At the r2SCAN+rVV10 with HSE06 band edges level, MgNb₂O₆(100) on top of Ta₃N₅(110) shows a valence offset (film less substrate) of -1.91 eV and a conduction offset (film less substrate) of 1.04 eV.